Computed values

We ran r2SCAN shifted to the HSE06 gap on monocalcium aluminate (CaAl2O4) (space group #11) and found that its onset of direct absorption at 1 per μm is 6.99 eV, its theoretical onset above band gap is 0.11 eV, its onset of direct absorption at 10 per μm is 7.44 eV, its direct absorption at 589 nm is 0.00 per μm and its efficiency of an ideal solar cell 0.5 μm thick by direct absorption is 0.0 %.
We ran DFT (r2SCAN) on Hf4In5Al2 (space group #10) and found that its electrons per atom (filled shells, Al 3p) is 2.2 and its band centre from the Fermi level (filled shells, Al 3p) is -3.70 eV.
We ran DFT (r2SCAN) on ordered Co3Al0.5Ga0.5 (space group #123) ((1,1) superlattice) (remark: doubtful) and found that its formation energy is -0.14 eV per atom.
When Cs3La3S3Te2Se (space group Cm) is calculated with hybrid DFT (HSE06), the formation energy is -1.92 eV per atom.
When the β-MgPd3 (110) surface (space group #221) (outermost layer a half-occupied layer of Pd, subsurface MgPd) is calculated with DFT (r2SCAN), the surface energy is 1.57 J/m².
When Y2Fe3Si5 (space group Ibam) is calculated with DFT (r2SCAN), the nearest neighbours (Fe–Si) is 2.30 Å and the nearest neighbours (Y–Si) is 2.87 Å.
We ran hybrid DFT (HSE06) on a zinc–hafnium defect pair (Zn(Ga)–Hf(In)) in IGZO (InGaZnO4) (space group #10) (ordered alloy) (remark: shallow levels aren't counted) and found that its highest stable charge is 1 e and its lowest stable charge is 0 e.
When the Ta2CrB2 (310) surface (space group #127) (spin-paired calculation) is calculated with r2SCAN+rVV10, the surface energy is 4.28 J/m².
When trirutile Ta2VO6 ((100) in-plane biaxial strain of +1%) is calculated with hybrid DFT (HSE06) (remark: not the ground state), the theoretical band gap is 1.35 eV.
When melt-quenched amorphous indium hafnium tin tungsten oxide (Hf/(In+Hf+Sn+W) = 0.24, Sn/(In+Hf+Sn+W) = 0.16, W/(In+Hf+Sn+W) = 0.12) is calculated with r2SCAN+rVV10 (remark: a learned potential made the glass), the density is 7.423 g/cm³, the Young's modulus is 104.902 GPa, the mean coordination of the cations is 5.837, the mean bond length is 2.099 Å and the formation energy is -2.320 eV/atom.
We ran DFT (r2SCAN) on the SrMgBi2 (103) surface (space group #139) and found that its work function is 3.16 eV.
When neodymium iridate (Nd2Ir2O7) (space group #36) is calculated with DFT (r2SCAN), the density is 9.26 g/cm³, the energy above competing phases is 147 meV/atom and the states at Fermi level is 0.31 per eV per atom.